| Compound | Symmetry | Theory | Result |
|---|---|---|---|
| Ba2PI | R-3m | DFT-PBE | unit-cell volume (hexagonal axes, Z = 3) 492.1 Å³ |
| PuP₂IO₈ | No. 12 | DFT-r2SCAN | unit-cell volume 460.1 Å³; number of atoms in the cell 24 |